Computed values

LaCoGe3 (space group I4mm) by HSEsol → spin moment of Co 0.00 μB